Ca4GeS5 (I4, No. 79)
functional: PBEsol
lowest ω_opt(Γ) (< 0 if imaginary): 80.30 cm-1
mean clamped-ion dielectric constant: 6.600
Tr(κ_L)/3 at 300 K: 3.796 W/mK
lattice thermal conductivity κ_⊥ (normal to c) at 300 K: 3.797 W/mK
directionally averaged lattice thermal conductivity at 300 K without isotope scattering: 3.829 W/mK
static refractive index n(0) averaged over directions: 2.569

Zr2MnIr (P4/mmm)
functional: r2SCAN
hyperbolic bandwidth: 0.00 eV
mean imaginary part of the interband dielectric function from 800 to 2500 nm: 40

Ba8PdGa2 (C2/m, No. 12)
functional: r²SCAN+rVV10
average atomic basin volume of barium from Bader analysis: 47.7 Å³
average atomic basin volume of palladium from Bader analysis: 42.5 Å³
average atomic basin volume of gallium from Bader analysis: 55.6 Å³

ordered CaZr0.5Ti0.5SiO5 (P-1, No. 2), La at the Ca position
functional: r²SCAN with HSE06 band edges
remark: further charges may be stable
photoluminescence linewidth at 300 K for recombination of a valence-band hole with the defect in charge state 0: 0.70 eV